Bi₂InO₆Sc (R3) was studied in DFT (r2SCAN), where its nearest neighbours (Sc–O) equals 2.06 Å, its nearest neighbours (In–O) equals 2.12 Å and its nearest neighbours (Bi–O) equals 2.25 Å.
Within DFT (r2SCAN), TaRhP (Pnma) is found to have a nearest neighbours (Rh–P) of 2.34 Å and a nearest neighbours (Ta–P) of 2.57 Å.
CoLaO₄Sr (Cmcm) was studied in r2SCAN+U, where its nearest neighbours (Co–O) equals 1.90 Å, its nearest neighbours (La–O) equals 2.44 Å and its nearest neighbours (Sr–O) equals 2.46 Å.
Al₂Co₇Y₃ (R3̄m) was studied in DFT (r2SCAN), where its nearest neighbours (Co–Al) equals 2.44 Å, its nearest neighbours (Co–Co) equals 2.45 Å, its nearest neighbours (Y–Co) equals 2.91 Å and its nearest neighbours (Y–Al) equals 2.99 Å.
Within DFT (r2SCAN), TaZn₇ (Fm3̄m) is found to have a nearest neighbours (Ta–Zn) of 2.75 Å and a nearest neighbours (Zn–Zn) of 2.75 Å.
Within r2SCAN+rVV10, AsAu₂InSe₄ (P1) is found to have a nearest neighbours (Au–Se) of 2.44 Å, a nearest neighbours (As–Se) of 2.45 Å and a nearest neighbours (In–Se) of 2.54 Å.
BaLaMg2In2 (P-3m1) was studied in DFT (r2SCAN), where its nearest neighbours (Mg–In) equals 2.97 Å, its nearest neighbours (La–Mg) equals 3.37 Å and its nearest neighbours (Ba–In) equals 3.88 Å.
C₂₆H₃₈N₄O₈P₂ (P1̄) was studied in r2SCAN+rVV10, where its nearest neighbours (H–O) equals 0.97 Å, its nearest neighbours (H–N) equals 1.05 Å, its nearest neighbours (C–H) equals 1.08 Å, its nearest neighbours (C–N) equals 1.34 Å, its nearest neighbours (C–C) equals 1.37 Å and its nearest neighbours (P–O) equals 1.51 Å.
Within DFT (r2SCAN), C₃Cr₄Si₃Ti₂ (C2/c) is found to have a nearest neighbours (Cr–C) of 1.96 Å, a nearest neighbours (Ti–C) of 2.13 Å and a nearest neighbours (Cr–Si) of 2.51 Å.
Ba₅Ga₂Si₂ (Ima2) was studied in DFT (r2SCAN), where its nearest neighbours (Ga–Si) equals 2.51 Å and its nearest neighbours (Ba–Si) equals 3.20 Å.
Within DFT (r2SCAN), Pd4Sb (Cmmm) is found to have a nearest neighbours (Pd–Sb) of 2.62 Å.
InLa₂OY (P4/mmm) was studied in r2SCAN+rVV10, where its nearest neighbours (Y–O) equals 2.38 Å, its nearest neighbours (La–O) equals 2.54 Å and its nearest neighbours (La–In) equals 3.48 Å.
Within r2SCAN+rVV10, Ba5Sb3O (I4/mcm) is found to have a nearest neighbours (Ba–O) of 2.50 Å, a nearest neighbours (Sb–Sb) of 3.50 Å and a nearest neighbours (Ba–Sb) of 3.56 Å.
Within DFT (r2SCAN), NiPa₂S₅Sc (Cmc2₁) is found to have a nearest neighbours (Ni–S) of 2.15 Å, a nearest neighbours (Sc–S) of 2.54 Å and a nearest neighbours (Pa–S) of 2.74 Å.
In₂Mg₂Ni (Ibam) was studied in DFT (r2SCAN), where its nearest neighbours (Ni–In) equals 2.63 Å and its nearest neighbours (Mg–Ni) equals 2.65 Å.
B₂InRh₅Zn₂ (P4/mbm) was studied in DFT (r2SCAN), where its nearest neighbours (Rh–B) equals 2.11 Å, its nearest neighbours (Rh–In) equals 2.66 Å and its nearest neighbours (Zn–B) equals 2.67 Å.
BiS₂Sc (R3̄m) was studied in DFT (r2SCAN), where its nearest neighbours (Sc–S) equals 2.56 Å and its nearest neighbours (Bi–S) equals 2.78 Å.
Within DFT (r2SCAN), CCrGaSc₂ (P4/mmm) is found to have a nearest neighbours (Cr–C) of 2.01 Å, a nearest neighbours (Sc–C) of 2.23 Å and a nearest neighbours (Sc–Ga) of 3.00 Å.
InRh₂Ti₂ (P4/mbm) was studied in DFT (r2SCAN), where its nearest neighbours (Ti–Rh) equals 2.61 Å and its nearest neighbours (Rh–In) equals 2.88 Å.
Bi₄PdPt₃Sr₂ (P4̄m2) was studied in r2SCAN+rVV10, where its nearest neighbours (Pt–Bi) equals 2.69 Å, its nearest neighbours (Pd–Bi) equals 2.76 Å and its nearest neighbours (Sr–Pd) equals 3.50 Å.
Within r2SCAN+rVV10, BiLa₈Sb₅ (I4̄) is found to have a nearest neighbours (La–Sb) of 3.21 Å and a nearest neighbours (La–Bi) of 3.28 Å.
Within r2SCAN+rVV10, Al2SiTe6 (C2/c) is found to have a nearest neighbours (Si–Te) of 2.51 Å and a nearest neighbours (Al–Te) of 2.57 Å.
Cs3Nb2I9 (P63/mmc) was studied in r2SCAN+rVV10, where its nearest neighbours (Nb–Nb) equals 2.77 Å, its nearest neighbours (Nb–I) equals 2.85 Å and its nearest neighbours (Cs–I) equals 3.91 Å.
MgRh₆Sb₄ (P6̄m2) was studied in DFT (r2SCAN), where its nearest neighbours (Rh–Sb) equals 2.55 Å and its nearest neighbours (Mg–Sb) equals 3.14 Å.
Ca₂Ge₄Ir₃Ru (P4̄m2) was studied in DFT (r2SCAN), where its nearest neighbours (Ir–Ge) equals 2.46 Å, its nearest neighbours (Ru–Ge) equals 2.46 Å and its nearest neighbours (Ca–Ru) equals 3.23 Å.
Hf3P2 (Pnma) was studied in DFT (r2SCAN), where its nearest neighbours (Hf–P) equals 2.59 Å.
Within DFT (r2SCAN), nickel disilicide (Cmce) is found to have a nearest neighbours (Ni–Si) of 2.32 Å.
Within r2SCAN+rVV10, Br₇RbSb₂ (P1̄) is found to have a nearest neighbours (Sb–Br) of 2.55 Å and a nearest neighbours (Rb–Br) of 3.54 Å.
Within DFT (r2SCAN), Ba₄LaMg₅ (P4/mmm) is found to have a nearest neighbours (La–Mg) of 3.49 Å and a nearest neighbours (Ba–Mg) of 3.76 Å.
Within DFT (r2SCAN), Am3TaO7 (Cmcm) is found to have a nearest neighbours (Ta–O) of 1.99 Å and a nearest neighbours (Am–O) of 2.27 Å.
NiMnS4 (C2/m) was studied in r2SCAN+rVV10, where its nearest neighbours (Ni–S) equals 2.27 Å and its nearest neighbours (Mn–S) equals 2.32 Å.
FeCu5Al2 (P4/mmm) was studied in DFT (r2SCAN), where its nearest neighbours (Cu–Al) equals 2.55 Å, its nearest neighbours (Cu–Cu) equals 2.55 Å and its nearest neighbours (Fe–Cu) equals 2.57 Å.